r²SCAN+rVV10 predicts that a-B24La15.8Si3O40N17.2 (remark: a learned potential made the glass) has a vibrational entropy at 300 K of 2.09 k_B per atom and a zero point energy EZP of 99.7 meV per atom. r²SCAN predicts that monoclinic Rh6Ni2W [C2/m, no. 12] has a formation energy relative to the convex hull of 49 meV per atom, a cohesive energy (E_coh) of 5.64 eV/atom, a total DOS at the Fermi energy of 1.01 per eV per atom, a γ_band of 21.51 mJ/(mol K²), a D_calc of 12.79 g/cm³ and a ΔEf with SOC of -0.087 eV/atom.